DFT results

Crystal & Space group & Functional & Remark & E_form [eV per atom] \\
\hline
Cu2CdZnO4 & I-42m, No. 121 & RPA@r2SCAN & doubtful: it includes the strain energy of another functional's geometry & -0.98 \\
IrInSb & F-43m, No. 216 & r2SCAN & - & -0.27 \\
Sc2FeSnC & P4/mmm, No. 123 & r2SCAN & - & -0.57 \\
TmGaO3 & P63cm, No. 185 & r2SCAN & - & -3.08 \\
Hf2TiTe6 & P-3m1, No. 164 & vdW-DF3-opt1 & - & -0.79 \\
Y6BiAs3P2 & C2/m & r2SCAN+rVV10 & - & -1.69 \\
Ti6Co5Cu & Immm & r2SCAN & - & -0.34 \\
L12 ZrRh3 & - & BLYP & - & -0.72 \\
RbGaAl2I8 & P-3, No. 147 & r2SCAN+rVV10 & - & -0.86 \\
In2AlPSb2 & I-4m2, No. 119 & PBEsol & - & -0.10 \\
Co8ZnCdSi6 & R3, No. 146 & PBEsol & - & -0.42 \\
InGaPAs & Pm, No. 6 & PET-MAD-S 1.6 (machine-learned potential) & - & -0.40 \\
Ba3NiO4 & R-3c, No. 167 & r2SCAN & - & -2.37 \\
CsHgBr3 & P3121 & r2SCAN+rVV10 & - & -1.19 \\
CdSn2Se3 & Immm, No. 71 & LDA & doubtful: it includes the strain energy of another functional's geometry & -0.41 \\
CaBO2(OH) & P21/c & r2SCAN & - & -2.58 \\
MnAu6Zn12 & R-3 & r2SCAN & - & -0.18 \\
SrSnBi & Cmcm & r2SCAN+rVV10 & - & -0.60 \\
Zr3Rh4Si4 & Immm, No. 71 & r2SCAN & - & -1.10 \\
LaMnC2 & P41, No. 76 & PET-OMat-S (machine-learned potential) & - & -0.20 \\
YAl2N3 & Amm2, No. 38 & PET-OMAD-S (machine-learned potential) & - & -1.23 \\
Cu2CoSiO5 & C2/m & optB88-vdW & doubtful: it includes the strain energy of another functional's geometry & -1.41 \\
Cd5S2Se2Te & R3m & AM05 & - & -0.52 \\
TiSiC2 & P-4m2, No. 115 & r2SCAN & - & -0.19 \\
KLiBaZnF6 & F-43m, No. 216 & r2SCAN & - & -3.32 \\
Na2ZnSe2 & Ibam, No. 72 & r2SCAN+rVV10 & - & -1.10 \\
MgMnCr4Se8 & F-43m & r2SCAN & - & -0.97 \\
Zr5Ru4Ag & P4/mmm, No. 123 & r2SCAN & - & -0.56 \\
MgFeVO4 & P41, No. 76 & r2SCAN+U & - & -2.39 \\
Ti3CuO & Cmcm, No. 63 & r2SCAN & - & -1.25 \\
AgRhMo2O8 & P-3m1, No. 164 & r2SCAN & - & -1.57 \\
Sr2SnMoO6 & P21/c, No. 14 & r2SCAN & - & -2.50 \\